Computed values

According to PBEsol+DMFT, monoclinic C4H12Br4CuN2 (space group C2/c) has an electronic specific heat coefficient of 40.66 mJ/(mol K²). According to PBEsol+DMFT, trigonal MoSe3TeZr (space group P3m1) (P = 4 GPa) has an electronic specific heat coefficient of 6.096 mJ/(mol K²). According to PBEsol+DMFT, a sheet of VTeSe4 (space group C2/m) (4 layers) has an electronic specific heat coefficient of 42.096 mJ/(mol K²). According to PBEsol+DMFT, delta′-niobium nitride (NbN) (space group P6_3/mmc) (-1.6% strain applied along the [0001] axis) has an electronic specific heat coefficient of 1.048 mJ/(mol K²). As measured, unstrained NbN (phase not stated) has a Sommerfeld coefficient of 2.6 mJ/(mol K²) (low-temperature specific heat). At the PBEsol+DMFT level, orthorhombic Cu2Pd10ReTi3 (space group Pmmm) shows an electronic specific heat coefficient of 68.29 mJ/(mol K²). At the PBEsol+DMFT level, monoclinic Mo2Se6V (space group C2/m) shows an electronic specific heat coefficient of 19.539 mJ/(mol K²). According to PBEsol+DMFT, orthorhombic Ni2Pt7 (space group Fmmm) has an electronic specific heat coefficient of 50.931 mJ/(mol K²). At the PBEsol+DMFT level, tetragonal CoNNi2Pd (space group P4/mmm) shows an electronic specific heat coefficient of 90.90 mJ/(mol K²). According to PBEsol+DMFT, NbW3S4Se4 (space group P-6m2) has an electronic specific heat coefficient of 8.10 mJ/(mol K²). According to PBEsol+DMFT, orthorhombic Ge2Si4Ti2V (space group C222) has an electronic specific heat coefficient of 8.352 mJ/(mol K²). At the PBEsol+DMFT level, TiCuCoAl (space group F-43m) (on the lattice of TiIrCoAl) shows an electronic specific heat coefficient of 12.444 mJ/(mol K²). According to PBEsol+DMFT, the (001) surface plane of tetragonal MnSbTi (space group P4/nmm) (film 6.0 angstroms in thickness) (remark: doubtful: the k-mesh, or the interpolation on it, may be too coarse) has an electronic specific heat coefficient of 5.292 mJ/(mol K²).